Calculated properties

OFR2 run on InLiPd2 (#225) finished: unit cell volume = 244.3 Å³, number of atoms in the cell = 16, volume per atom = 15.27 Å³
PET-OMAD-S+D3(BJ) (machine-learned potential) run on 4H-S2Sn (#186) finished: cell volume = 126.6 Å³, number of atoms in the cell = 6
GGA-PBEsol run on FeHfInRh (#129) finished: unit cell volume = 122.8 Å³, number of atoms in the cell = 8, volume per atom = 15.35 Å³
GGA-PBEsol run on BiNbO6Sr2 (#123) finished: volume of the conventional unit cell (Z = 1) = 150.1 Å³
r2SCAN+rVV10 run on As2Cs2Ga2O7 (#44) finished: conventional cell volume = 502.1 Å³, number of atoms in the cell = 26
r²SCAN run on Li2CaP2 (I4/mmm) finished: cell volume V = 171.6 Å³, number of atoms in the cell = 10, volume per atom = 17.16 Å³
HSE06 run on AuIrPtTi (#47) finished: conventional cell volume = 60.58 Å³, number of formula units Z = 1, volume per atom = 15.15 Å³
r2SCAN+rVV10 run on F8SeTi (#2) finished: cell volume (40 atoms) = 566.8 Å³
GGA-PBEsol run on rock-salt HfN (#225) finished: cell volume V (Z = 4) = 91.22 Å³, volume per atom = 11.40 Å³
HSEsol run on BeMn3Se4 (#8) finished: conventional cell volume = 363.8 Å³, number of atoms in the cell = 16
r²SCAN run on Li2NbBiO6 (R-3) finished: volume of the conventional unit cell (hexagonal axes) = 335.2 Å³, number of atoms in the cell = 30
WC run on Al5InN2As4 (P3m1) finished: unit-cell volume = 230.2 Å³, number of formula units Z = 1
PBEsol+U run on AgAlTe3Zn (#8) finished: cell volume (Z = 2) = 350.2 Å³, volume per atom = 29.18 Å³
SevenNet-0 (machine-learned potential) run on C5NbTa2Ti2 (#12) finished: conventional cell volume = 217.5 Å³, number of formula units Z = 2
r²SCAN run on HfO2 (#31) finished: conventional cell volume (6 atoms) = 66.90 Å³, volume per atom = 11.15 Å³
SevenNet-l3i5 (machine-learned potential) run on Pd2Si (#194) finished: volume of the unit cell (6 atoms) = 87.27 Å³, volume per atom = 14.54 Å³
r²SCAN run on In2Hf2(Se2)(P2Se6)Se4 (P-1) finished: unit cell volume (Z = 2) = 981.0 Å³
GGA-PBEsol run on orthorhombic Br3CsPb (#62) finished: unit cell volume = 734.2 Å³, number of formula units Z = 4
vdW-DF2 run on TiIrPdCu (F-43m) finished: unit cell volume = 247.5 Å³, number of atoms in the cell = 16, volume per atom = 15.47 Å³
GGA-PBE run on CdHg3S2Te2 (#123) finished: volume of the conventional unit cell = 205.2 Å³, number of formula units Z = 1
r²SCAN run on PaZn3 (P63/mmc) finished: conventional cell volume (Z = 2) = 146.7 Å³, volume per atom = 18.34 Å³
r²SCAN run on Ag9Sr2Zn6 (#191) finished: unit cell volume (Z = 1) = 356.7 Å³
r²SCAN run on ScSe2 (#12) finished: unit-cell volume = 293.4 Å³, number of formula units Z = 4
r²SCAN run on IrRh4Zn (#47) finished: unit-cell volume (6 atoms) = 82.50 Å³
SCAN run on ScSiY (#129) finished: conventional cell volume (6 atoms) = 136.1 Å³, volume per atom = 22.69 Å³
GGA-PBEsol run on B2Lu2O4SSe (#8) finished: cell volume = 353.8 Å³, number of formula units Z = 2, volume per atom = 17.69 Å³
r2SCAN+rVV10 run on As4Ni4Sr3 (#71) finished: conventional cell volume (22 atoms) = 407.7 Å³
GGA-PBEsol run on CoCuSn2 (#164) finished: unit cell volume (4 atoms) = 68.96 Å³, volume per atom = 17.24 Å³
r²SCAN run on F8LaTa (#81) finished: cell volume V (10 atoms) = 122.6 Å³, volume per atom = 12.26 Å³
r²SCAN run on LuPPd (#38) finished: unit cell volume = 108.0 Å³, number of atoms in the cell = 6
GGA-PBEsol run on HgCd4SeTe4 (R3m) finished: unit cell volume (hexagonal axes) = 989.3 Å³, number of atoms in the cell = 30, volume per atom = 32.98 Å³
r2SCAN+rVV10 run on LaNi2Sb2 (#129) finished: volume of the unit cell (Z = 2) = 199.9 Å³